Crystal & Space group & System & Method & Remark & Result \\
\hline
rhombohedral RbLi6SbO6 & R-3m, #166 & - & r2SCAN shifted to the HSE06 gap & - & onset of direct absorption at 1 per μm 5.70 eV; calculated onset above band gap 0.49 eV; onset of direct absorption at 10 per μm 6.33 eV; direct absorption at 589 nm 0.00 per μm; efficiency of an ideal solar cell 0.5 μm thick by direct absorption 0.0 % \\
orthorhombic NiRh6Al5 & Cmmm, #65 & - & r²SCAN & - & shear modulus 113 GPa; Young's modulus 289 GPa; Poisson ratio 0.28; density 8.58 g/cm³; hydrostatic bulk modulus 215 GPa; universal anisotropy index 0.09 \\
orthorhombic TiZn5 & Cmmm, #65 & on the lattice of HfZn5 & HSE & without LO-TO splitting & highest zone-center phonon frequency 238 cm⁻¹ \\
cubic CaYCo4 & F-43m, #216 & - & r²SCAN & - & interband ε2 (3 eV) 9.9; interband ε2 (5 eV) 6.3 \\
2H-MoSe2 & - & H in an interstitial position, in the growth that favours it most & r2SCAN+rVV10 with HSE06 band edges & The perfect crystal gains by a distortion that a defect or a carrier set off in another calculation, so it is probably unstable at 0 K, and these numbers are for the undistorted form & formation energy with Fermi level in mid gap 1.69 eV \\
monoclinic Au2Am(SO4)4 & C2/m, #12 & - & r²SCAN & - & energy above hull 3 meV/atom; cohesive energy 4.26 eV/atom; density 5.13 g/cm³; formation energy with spin-orbit coupling -1.382 eV/atom \\
orthorhombic BaAl4S7 & Pmn2_1, #31 & - & r²SCAN & signs depend on the cell's orientation & ions' part of the Pockels coefficient (r33) 1.50 pm/V; ions' part of the Pockels coefficient (r13) -0.78 pm/V; ions' part of the Pockels coefficient (r23) -0.32 pm/V; ions' part of the Pockels coefficient (r51) -0.07 pm/V; ions' part of the Pockels coefficient (r42) -0.10 pm/V \\
CuNCO & P21/m & - & RPA@r2SCAN & - & formation energy -0.30 eV per atom \\
monoclinic V2SeS3 & Pm, #6 & - & r2SCAN+rVV10 & - & shear modulus 24.7 GPa; Young's modulus 62.1 GPa; Poisson ratio 0.26; density 4.19 g/cm³; hydrostatic bulk modulus 34.1 GPa; universal anisotropy index 2.4 \\
monoclinic Ge2TeS2 & Cc, #9 & - & r2SCAN+rVV10 & - & mean electron effective mass 1.00 electron masses \\
rhombohedral Dy5Ho3N8 & R-3m, #166 & - & HSE & 4f levels left out & calculated least direct gap 0.86 eV \\
Im-3m Ta(110)/I-4 BAsO4(100) stack & - & - & r2SCAN+rVV10 & this method failed a lab check: work of separation & work of separation 4.05 J/m² \\